DFT results

Experiment gives PdTe2 (Cd(OH)2 (C6) type, P-3m1) a linear thermal expansion coefficient of 12 10⁻⁶/K (along a, 293 to 847 K, high-temperature X-ray diffraction). Experiment gives PdTe2 (CdI2 type, P-3m1) a standard entropy of 30.25 cal/(mol K) (298.15 K, heat capacity calorimetry). Experiment gives PdTe2 (P-3m1) a heat capacity of 76.74 J/(mol K) (300.74 K). PET-OMAD-S (machine-learned potential) predicts that palladium ditelluride (PdTe2) [#205] has a lowest optical phonon at the zone centre (negative if imaginary) of 51.37 cm⁻¹, a mean linear thermal expansion coefficient at 300 K of 11.25 10⁻⁶/K, a mean Grüneisen parameter at 300 K of 1.616, a heat capacity at constant pressure at 300 K of 74.13 J/(mol K) and an entropy at 298.15 K of 131.85 J/(mol K).
PET-OMAD-S (machine-learned potential) predicts that SnSiS2Se2 [#5] has a lowest optical phonon at the zone centre (negative if imaginary) of 48.11 cm⁻¹, a mean linear thermal expansion coefficient at 300 K of 10.52 10⁻⁶/K, a mean Grüneisen parameter at 300 K of 0.338, a heat capacity at constant pressure at 300 K of 134.52 J/(mol K) and an entropy at 298.15 K of 206.58 J/(mol K).
PBEsol gives lithium silver germanide (LiAg2Ge) [#225] a lowest optical phonon at the zone centre (negative if imaginary) of 96.14 cm⁻¹, a mean linear thermal expansion coefficient at 300 K of 23.29 10⁻⁶/K, a mean Grüneisen parameter at 300 K of 2.248, a heat capacity at constant pressure at 300 K of 98.68 J/(mol K) and an entropy at 298.15 K of 156.92 J/(mol K).
r2SCAN gives magnesium aluminum selenide (MgAl2Se4) [#111] a lowest optical phonon at the zone centre (negative if imaginary) of 94.87 cm⁻¹, a mean linear thermal expansion coefficient at 300 K of 6.462 10⁻⁶/K, a mean Grüneisen parameter at 300 K of 0.574, a heat capacity at constant pressure at 300 K of 158.27 J/(mol K) and an entropy at 298.15 K of 218.47 J/(mol K).
PBEsol gives indium gallium aluminum arsenide (InGa3Al2As6) [#25] a lowest optical phonon at the zone centre (negative if imaginary) of 46.83 cm⁻¹, a mean linear thermal expansion coefficient at 300 K of 4.825 10⁻⁶/K, a mean Grüneisen parameter at 300 K of 0.606, a heat capacity at constant pressure at 300 K of 276.2 J/(mol K) and an entropy at 298.15 K of 392.6 J/(mol K).
PET-OMAD-S (machine-learned potential) predicts that AlCu2BSe4 [#82] has a lowest optical phonon at the zone centre (negative if imaginary) of 64.39 cm⁻¹, a mean linear thermal expansion coefficient at 300 K of 7.144 10⁻⁶/K, a mean Grüneisen parameter at 300 K of 0.899, a heat capacity at constant pressure at 300 K of 178.16 J/(mol K) and an entropy at 298.15 K of 244.08 J/(mol K).
r2SCAN predicts that Sr4SeTe3 [#65] has a lowest optical phonon at the zone centre (negative if imaginary) of 53.54 cm⁻¹, a mean linear thermal expansion coefficient at 300 K of 14.97 10⁻⁶/K, a mean Grüneisen parameter at 300 K of 1.478, a heat capacity at constant pressure at 300 K of 199.28 J/(mol K) and an entropy at 298.15 K of 356.24 J/(mol K).
PET-OMAD-S (machine-learned potential) predicts that ZrGeTe [P4/nmm] has a lowest optical phonon at the zone centre (negative if imaginary) of 91.32 cm⁻¹, a mean linear thermal expansion coefficient at 300 K of 10.83 10⁻⁶/K, a mean Grüneisen parameter at 300 K of 1.633, a heat capacity at constant pressure at 300 K of 72.66 J/(mol K) and an entropy at 298.15 K of 104.88 J/(mol K).
PBEsol gives lead phosphide (Pb3P4) [#215] a lowest optical phonon at the zone centre (negative if imaginary) of 50.00 cm⁻¹, a mean linear thermal expansion coefficient at 300 K of -33.08 10⁻⁶/K, a mean Grüneisen parameter at 300 K of -1.373, a heat capacity at constant pressure at 300 K of 171.64 J/(mol K) and an entropy at 298.15 K of 283.85 J/(mol K).
r2SCAN predicts that strontium calcium telluride (Sr2CaTe3) [#164] has a lowest optical phonon at the zone centre (negative if imaginary) of 65.36 cm⁻¹, a mean linear thermal expansion coefficient at 300 K of 14.89 10⁻⁶/K, a thermal expansion coefficient across the c axis at 300 K of 15.02 10⁻⁶/K, a thermal expansion coefficient along the c axis at 300 K of 14.63 10⁻⁶/K, a mean Grüneisen parameter at 300 K of 1.450 and a heat capacity at constant pressure at 300 K of 149.04 J/(mol K).
PET-OMAD-S (machine-learned potential) predicts that the Ir-Pt compound IrPt [#129] has a lowest optical phonon at the zone centre (negative if imaginary) of 88.76 cm⁻¹, a mean linear thermal expansion coefficient at 300 K of 7.484 10⁻⁶/K, a mean Grüneisen parameter at 300 K of 2.495, a heat capacity at constant pressure at 300 K of 48.78 J/(mol K) and an entropy at 298.15 K of 73.18 J/(mol K).
Measurements on ZrS2 (P-3m1) find a linear thermal expansion coefficient of 11.7 10⁻⁶/K (300 to 1273 K), a heat capacity of 68.8 J/(mol K) (298 K) and a standard entropy of 18.7 cal/(mol K) (298 K). PBEsol predicts that ZrS2 [Fd-3m] has a lowest optical phonon at the zone centre (negative if imaginary) of 59.91 cm⁻¹, a mean linear thermal expansion coefficient at 300 K of 10.44 10⁻⁶/K, a mean Grüneisen parameter at 300 K of 0.787, a heat capacity at constant pressure at 300 K of 68.28 J/(mol K) and an entropy at 298.15 K of 85.77 J/(mol K).
PET-OMAD-S (machine-learned potential) gives AsNO [#24] a lowest optical phonon at the zone centre (negative if imaginary) of 175.4 cm⁻¹, a mean linear thermal expansion coefficient at 300 K of 5.322 10⁻⁶/K, a mean Grüneisen parameter at 300 K of 0.318, a heat capacity at constant pressure at 300 K of 52.56 J/(mol K) and an entropy at 298.15 K of 54.90 J/(mol K).
r2SCAN predicts that the Hf-Pt-Pd compound HfPtPd2 [#123] has a lowest optical phonon at the zone centre (negative if imaginary) of 103.0 cm⁻¹, a mean linear thermal expansion coefficient at 300 K of 9.032 10⁻⁶/K, a mean Grüneisen parameter at 300 K of 2.327, a heat capacity at constant pressure at 300 K of 98.36 J/(mol K) and an entropy at 298.15 K of 149.32 J/(mol K).
PET-OMAD-S (machine-learned potential) gives Hf4BN3 [#221] a lowest optical phonon at the zone centre (negative if imaginary) of 138.6 cm⁻¹, a mean linear thermal expansion coefficient at 300 K of 6.766 10⁻⁶/K, a mean Grüneisen parameter at 300 K of 1.761, a heat capacity at constant pressure at 300 K of 157.04 J/(mol K) and an entropy at 298.15 K of 172.16 J/(mol K).
PBEsol gives scandium tin oxide (Sc3SnO) [#221] a lowest optical phonon at the zone centre (negative if imaginary) of 150.4 cm⁻¹, a mean linear thermal expansion coefficient at 300 K of 12.65 10⁻⁶/K, a mean Grüneisen parameter at 300 K of 1.837, a heat capacity at constant pressure at 300 K of 118.35 J/(mol K) and an entropy at 298.15 K of 150.00 J/(mol K).
PBEsol predicts that CaAgP [P63/mmc] has a lowest optical phonon at the zone centre (negative if imaginary) of 31.59 cm⁻¹, a mean linear thermal expansion coefficient at 300 K of 13.85 10⁻⁶/K, a thermal expansion coefficient across the c axis at 300 K of 12.96 10⁻⁶/K, a thermal expansion coefficient along the c axis at 300 K of 15.61 10⁻⁶/K, a mean Grüneisen parameter at 300 K of 1.365 and a heat capacity at constant pressure at 300 K of 71.43 J/(mol K).
PET-OMAD-S (machine-learned potential) gives Sc6Sn2N [Fm-3m] a lowest optical phonon at the zone centre (negative if imaginary) of 109.6 cm⁻¹, a mean linear thermal expansion coefficient at 300 K of 11.01 10⁻⁶/K, a mean Grüneisen parameter at 300 K of 1.381, a heat capacity at constant pressure at 300 K of 207.63 J/(mol K) and an entropy at 298.15 K of 263.34 J/(mol K).
PBEsol predicts that HgCd2STe2 [Cm] has a lowest optical phonon at the zone centre (negative if imaginary) of 27.62 cm⁻¹, a mean linear thermal expansion coefficient at 300 K of 3.820 10⁻⁶/K, a mean Grüneisen parameter at 300 K of 0.415, a heat capacity at constant pressure at 300 K of 144.60 J/(mol K) and an entropy at 298.15 K of 278.22 J/(mol K).
LDA gives the Rh-Ir-Al compound RhIrAl2 [#225] a lowest optical phonon at the zone centre (negative if imaginary) of 185.2 cm⁻¹, a mean linear thermal expansion coefficient at 300 K of 8.057 10⁻⁶/K, a mean Grüneisen parameter at 300 K of 2.055, a heat capacity at constant pressure at 300 K of 90.80 J/(mol K) and an entropy at 298.15 K of 104.64 J/(mol K).
PBEsol gives the Rh-Cu compound RhCu [#129] a lowest optical phonon at the zone centre (negative if imaginary) of 128.9 cm⁻¹, a mean linear thermal expansion coefficient at 300 K of 9.922 10⁻⁶/K, a mean Grüneisen parameter at 300 K of 1.990, a heat capacity at constant pressure at 300 K of 49.10 J/(mol K) and an entropy at 298.15 K of 63.36 J/(mol K).
PBEsol predicts that Sc5AlN6 [P2/m] has a lowest optical phonon at the zone centre (negative if imaginary) of 177.1 cm⁻¹, a mean linear thermal expansion coefficient at 300 K of 8.292 10⁻⁶/K, a mean Grüneisen parameter at 300 K of 1.869, a heat capacity at constant pressure at 300 K of 227.6 J/(mol K) and an entropy at 298.15 K of 181.1 J/(mol K).
PBEsol predicts that the Ti-Co-Cu-Sn compound TiCoCuSn [#216] has a lowest optical phonon at the zone centre (negative if imaginary) of 130.4 cm⁻¹, a mean linear thermal expansion coefficient at 300 K of 13.18 10⁻⁶/K, a mean Grüneisen parameter at 300 K of 2.370, a heat capacity at constant pressure at 300 K of 96.64 J/(mol K) and an entropy at 298.15 K of 137.56 J/(mol K).
r2SCAN predicts that the Mg-Rh-Al compound MgRh2Al [#123] has a lowest optical phonon at the zone centre (negative if imaginary) of 139.0 cm⁻¹, a mean linear thermal expansion coefficient at 300 K of 9.178 10⁻⁶/K, a thermal expansion coefficient across the c axis at 300 K of 9.204 10⁻⁶/K, a thermal expansion coefficient along the c axis at 300 K of 9.126 10⁻⁶/K, a mean Grüneisen parameter at 300 K of 1.767 and a heat capacity at constant pressure at 300 K of 91.28 J/(mol K).
PBEsol predicts that yttrium vanadium boride (YVB4) [#191] has a lowest optical phonon at the zone centre (negative if imaginary) of 220.0 cm⁻¹, a mean linear thermal expansion coefficient at 300 K of 5.463 10⁻⁶/K, a thermal expansion coefficient across the c axis at 300 K of 4.486 10⁻⁶/K, a thermal expansion coefficient along the c axis at 300 K of 7.419 10⁻⁶/K, a mean Grüneisen parameter at 300 K of 1.306 and a heat capacity at constant pressure at 300 K of 96.84 J/(mol K).
PET-OMAD-S (machine-learned potential) gives scandium aluminum nitride (ScAlN2) [#65] a lowest optical phonon at the zone centre (negative if imaginary) of 129.6 cm⁻¹, a mean linear thermal expansion coefficient at 300 K of 10.14 10⁻⁶/K, a mean Grüneisen parameter at 300 K of 2.147, a heat capacity at constant pressure at 300 K of 75.12 J/(mol K) and an entropy at 298.15 K of 61.04 J/(mol K).
PBEsol predicts that gallium aluminum nitride (GaAl5N6) [#157] has a lowest optical phonon at the zone centre (negative if imaginary) of 202.3 cm⁻¹, a mean electronic relative permittivity of 4.744, a mean linear thermal expansion coefficient at 300 K of 3.206 10⁻⁶/K, a mean Grüneisen parameter at 300 K of 0.783, a heat capacity at constant pressure at 300 K of 188.6 J/(mol K) and an entropy at 298.15 K of 133.7 J/(mol K).
r2SCAN gives Mg6In2N [Fm-3m] a lowest optical phonon at the zone centre (negative if imaginary) of 90.42 cm⁻¹, a mean linear thermal expansion coefficient at 300 K of 17.86 10⁻⁶/K, a mean Grüneisen parameter at 300 K of 1.500, a heat capacity at constant pressure at 300 K of 211.05 J/(mol K) and an entropy at 298.15 K of 267.75 J/(mol K).
PBEsol predicts that magnesium cadmium mercury selenide (MgCdHgSe3) [#8] has a lowest optical phonon at the zone centre (negative if imaginary) of 30.51 cm⁻¹, a mean linear thermal expansion coefficient at 300 K of 2.310 10⁻⁶/K, a mean Grüneisen parameter at 300 K of 0.244, a heat capacity at constant pressure at 300 K of 142.74 J/(mol K) and an entropy at 298.15 K of 254.94 J/(mol K).
PBEsol gives scandium aluminum nitride (ScAl5N6) [#157] a lowest optical phonon at the zone centre (negative if imaginary) of 222.2 cm⁻¹, a mean electronic relative permittivity of 5.040, a mean linear thermal expansion coefficient at 300 K of 3.127 10⁻⁶/K, a mean Grüneisen parameter at 300 K of 0.736, a heat capacity at constant pressure at 300 K of 191.8 J/(mol K) and an entropy at 298.15 K of 137.2 J/(mol K).
r2SCAN predicts that scandium yttrium nitride (Sc2YN3) [#164] has a lowest optical phonon at the zone centre (negative if imaginary) of 149.2 cm⁻¹, a mean linear thermal expansion coefficient at 300 K of 8.078 10⁻⁶/K, a thermal expansion coefficient across the c axis at 300 K of 8.297 10⁻⁶/K, a thermal expansion coefficient along the c axis at 300 K of 7.638 10⁻⁶/K, a mean Grüneisen parameter at 300 K of 1.816 and a heat capacity at constant pressure at 300 K of 118.86 J/(mol K).
PBEsol predicts that magnesium silver gallium telluride (Mg2AgGaTe4) [#121] has a lowest optical phonon at the zone centre (negative if imaginary) of 36.19 cm⁻¹, a mean linear thermal expansion coefficient at 300 K of 4.749 10⁻⁶/K, a mean Grüneisen parameter at 300 K of 0.476, a heat capacity at constant pressure at 300 K of 190.72 J/(mol K) and an entropy at 298.15 K of 335.68 J/(mol K).